Computed values

With r2SCAN+U, we obtain for CrBiSr$_2$O$_6$ (C2/m) an energy above the convex hull of 83 meV atom⁻¹, a ρ$_{calc}$ of 6.78 g/cm^3 and a formation energy with SOC of -2.283 eV/atom.
Calculations on F-43m AlAs(100) on Fm-3m BaS(100) with r2SCAN+rVV10 with HSE06 band edges yield a valence band discontinuity ΔE$_v$ (positive if higher in AlAs) of 0.01 eV and a conduction band discontinuity ΔE$_c$ (positive if higher in AlAs) of -1.07 eV.
Calculations on Fe$_4$BaO$_7$ (P6$_3$/m) (temperature: 300 K) with r2SCAN+U yield a median free path ℓ of the phonons that carry heat of 37 nm, a median v$_g$ of heat-carrying phonons of 3.0 km/s and a median lifetime of heat-carrying phonons of 13 ps.
Calculations on Mg replacing La in La$_3$SbS$_6$ (Cmc2$_1$) (8b site (0.19, 0.4, 0.08), under growth conditions most favorable to the defect) with r2SCAN+rVV10 with HSE06 band edges (remark: further charges may be stable) yield a defect formation energy at the valence band maximum (q = 0) of 1.02 eV and a defect formation energy at the valence band maximum (q = -1) of 1.65 eV.
With r2SCAN, we obtain for Au$_8$V (I4/mmm) a closest V–Au contact distance of 2.85 angstrom and a smallest gold–gold separation d$_{min}$ of 2.87 angstrom.
Calculations on Pt$_2$LuSi$_2$ (I4/mmm) with r2SCAN (remark: elastically unstable) yield a ρ$_{calc}$ of 12.3 g/cm^3.
With r2SCAN, we obtain for ordered Ga$_{0.5}$Al$_{0.5}$Te (P-6m2) a calculated smallest direct band-gap energy E$_g$,dir of 1.52 eV.
With r2SCAN+rVV10, we obtain for Ge$_2$AsTe$_4$ (C2/m) (remark: metallic, and in good metals electrons carry most of the heat) a Pugh ratio (K/G) of 2.18, a longitudinal acoustic velocity of 3.39 km/s, a v$_t$ of 1.81 km/s, a v$_m$ of 2.02 km/s, a Debye characteristic temperature of 198 K and a minimal lattice thermal conductivity (k$_{min}$) of 0.42 W m⁻¹ K⁻¹.
Calculations on Sn$_2$Ni$_7$Ca$_3$ (R-3m) with r2SCAN yield a Ca-3d N(E$_F$) per eV per Ca atom of 0.16, a Ni-3d N(E$_F$) per eV per Ni atom of 0.57, a Sn-5s N(E$_F$) per eV per Sn atom of 0.026 and a Sn-5p N(E$_F$) per eV per Sn atom of 0.32.
Calculations on CB electrons in ordered GeTe$_{0.25}$Se$_{0.75}$ (Pmn2$_1$) with HSE06 + spin-orbit coupling yield a Seebeck coefficient at 600 K and a carrier concentration of 1e+18 cm⁻³ of -571 μV K⁻¹, a Seebeck coefficient at 600 K and a carrier concentration of 1e+19 cm⁻³ of -376 μV K⁻¹, a Seebeck coefficient at 600 K and a carrier concentration of 1e+20 cm⁻³ of -196 μV K⁻¹ and a Seebeck coefficient at 600 K and a carrier concentration of 1e+21 cm⁻³ of -89 μV K⁻¹.
With r2SCAN+U shifted to the HSE06 gap, we obtain for Co$_3$Na$_2$O$_6$ (C2/m) a RI (λ = 589 nm, ⊥ ab plane) of 2.17, an a-axis refractive index at 589 nm of 2.66 and a refractive index along the b axis at 589 nm of 2.68.
Calculations on In3GaSbAs3 (Amm2) with LDA yield a lowest zone-center optical phonon frequency (negative if imaginary) of 40.51 cm^-1.
With r2SCAN with the coupling to phonons, we obtain for Ba2Zn (I4/mmm) an electronic heat capacity coefficient calculated with r2SCAN, after any correction for spin-orbit interaction of 11.96 mJ/(mol K²).
With r2SCAN shifted to the HSE06 gap, we obtain for AlNdH$_6$ (R-3m) an ordinary index n$_o$ at 589 nm (E ⊥ c) of 2.46 and an index of refraction for c-polarized light (589 nm) of 2.48.
With DD-RSH-CAM, we obtain for a missing O atom in Al$_2$Ca$_2$O$_5$ (Ima2) (Wyckoff position 8c at (0.01, 0.75, 0.24)) (remark: further charges may be stable) a (+1/+2) CTL above the VBM of 4.33 eV, a (+1/+2) CTL below the CBM of 2.81 eV, a (0/+1) CTL above the VBM of 5.07 eV and a donor ionization energy (0/+1) of 2.07 eV.
Calculations on interstitial N in CaCN$_2$ (R-3m) with r2SCAN with HSE06 band edges yield a number of unpaired electrons (q = +1) of 0.00, a number of unpaired electrons (q = 0) of 1, a number of unpaired electrons (q = -1) of 0.00, a number of unpaired electrons (q = -2) of 1 and a number of unpaired electrons (q = -3) of 0.00.
Calculations on HfSeS (P3m1) with r2SCAN+rVV10 yield an energy offset between the first and second valence bands of 0.00 eV.
With r2SCAN+U, we obtain for Ag2PbPuBr8 (P-1) a closest Ag–Br contact distance of 2.61 angstrom, a closest Pu–Br contact distance of 2.75 angstrom and a closest Pb–Br contact distance of 3.00 angstrom.
Calculations on HfAuZn2 (Fm-3m) with HSE06 yield an average DOS within approximately ±0.2 eV of the Fermi level of 0.440 states/eV per atom and a Fermi velocity averaged over the Fermi surface of 5.478 10⁵ m/s.
Calculations on interstitial Zn in ZnNaP (P4/nmm) (optimal growth conditions for forming the defect) with r2SCAN with HSE06 band edges (remark: further charges may be stable) yield a defect formation energy at the valence band maximum (q = +2) of 1.49 eV, a defect formation energy at the valence band maximum (q = +1) of 2.11 eV, a defect formation energy at the valence band maximum (q = 0) of 3.03 eV, a defect formation energy at the valence band maximum (q = -1) of 4.81 eV and a defect formation energy at the valence band maximum (q = -2) of 6.46 eV.
Calculations on Au$_3$CaSr (Cmcm) with r2SCAN yield an electric field gradient V$_{zz}$ at Sr of 1.95 ×10²¹ V/m², an electric field gradient asymmetry η at the strontium nucleus of 0.35, a magnitude of the Sr quadrupole coupling constant of 14.4 MHz, a highest zero-field quadrupole resonance frequency of the Sr nuclei of 2.37 MHz, an electric field gradient V$_{zz}$ at Ca of 0.59 ×10²¹ V/m² and an electric field gradient asymmetry η at the calcium nucleus of 0.08.
With r2SCAN + spin-orbit coupling, we obtain for Bi$_2$Sr$_5$OS (P4/mmm) (remark: The undoped crystal's own electrons and holes change the coefficient by 10 μV/K or more up to 10¹⁸ per cm³ at 900 K, and the second set's often at heavier doping and lower temperature too. Those values hang on the gap, and on giving electrons and holes the same relaxation time. r2SCAN usually makes a gap too narrow) an undoped a-axis Seebeck coefficient at 600 K of 181 μV K⁻¹, an undoped a-axis Seebeck coefficient at 900 K of 133 μV K⁻¹, a Seebeck coefficient along c at zero doping and T = 600 K of -553 μV K⁻¹ and a Seebeck coefficient along c at zero doping and T = 900 K of -491 μV K⁻¹.
With r2SCAN, we obtain for In$_3$Au$_3$Eu (Pmmn) a magnetic moment of 0.00 μB per atom.
With HSE06 + spin-orbit coupling, we obtain for the InP/InAs$_{1-x}$P$_x$ (x = 0.5) heterojunction, pseudomorphic on InP(110) a conduction band discontinuity ΔE$_c$ (positive if higher in InAs$_{0.5}$P$_{0.5}$) of -0.181 eV, a valence band discontinuity ΔE$_v$ (positive if higher in InP) of -0.343 eV, a calculated energy gap of InP of 1.384 eV and a calculated energy gap of InAs$_{0.5}$P$_{0.5}$ of 0.860 eV.